First-principles data

Calculations on FrPb₂Ta₃O₁₀ in Amm2 with DFT-r2SCAN yield a vertical energy spacing from the valence band edge to the next band below of 0.23 eV, a minimum interband spacing to the next-higher band over near-edge electron states of 0.00 eV and a smallest energy separation to the next band among states near the valence band maximum of 0.17 eV.

Calculations on NaCdO(OH) in Cmcm with r²SCAN+rVV10 yield a vertical energy spacing from the valence band edge to the next band below of 0.03 eV, a minimum interband spacing to the next-higher band over near-edge electron states of 2.21 eV, a smallest energy separation to the next band among states near the valence band maximum of 0.00 eV and an avg. intralayer electron eff. mass of 0.24 m0.

With DFT-r2SCAN, we obtain for CuBO2 in I-42d a vertical energy spacing from the valence band edge to the next band below of 0.20 eV, a minimum direct CB1–CB2 splitting near the CBM of 3.24 eV and a smallest energy separation to the next band among states near the valence band maximum of 0.00 eV.

Calculations on Ba3Ag2Te4 in Cm with r²SCAN+rVV10 yield a vertical energy spacing from the valence band edge to the next band below of 0.08 eV, a minimum interband spacing to the next-higher band over near-edge electron states of 0.15 eV, a smallest energy separation to the next band among states near the valence band maximum of 0.08 eV, an energy separation between the CBM and the opposite-spin conduction band edge of 0.00 eV and an energy separation between the VBM and the opposite-spin valence band edge of 0.00 eV.

Calculations on delafossite AgAlO₂ in R3̄m with DFT-r2SCAN yield a vertical energy spacing from the valence band edge to the next band below of 1.59 eV, a minimum interband spacing to the next-higher band over near-edge electron states of 4.85 eV, a smallest energy separation to the next band among states near the valence band maximum of 1.35 eV, an energy separation between the CBM and the opposite-spin conduction band edge of 0.00 eV and an energy separation between the VBM and the opposite-spin valence band edge of 0.00 eV.

With DFT-r2SCAN, we obtain for Zn₃SeS₂ in Pmn2₁ a vertical energy spacing from the valence band edge to the next band below of 0.49 eV.

Calculations on Fe₂Ga₂S₅ in P3̄m1 with r²SCAN+rVV10 yield a vertical energy spacing from the valence band edge to the next band below of 0.25 eV, a minimum interband spacing to the next-higher band over near-edge electron states of 0.00 eV and a smallest energy separation to the next band among states near the valence band maximum of 0.12 eV.

With r²SCAN+rVV10, we obtain for Ca₄GeS₅ in P2₁/m a vertical energy spacing from the valence band edge to the next band below of 1.40 eV, a minimum interband spacing to the next-higher band over near-edge electron states of 0.56 eV, a smallest energy separation to the next band among states near the valence band maximum of 1.03 eV, an energy separation between the CBM and the opposite-spin conduction band edge of 0.00 eV, an energy separation between the VBM and the opposite-spin valence band edge of 0.00 eV and a mean effective mass m* of the heavier charge carrier of 0.58 m0.